scandium chloride in #59, same cell size and shape as YCl3; optPBE-vdW; median energy of the optical transitions 6.264 eV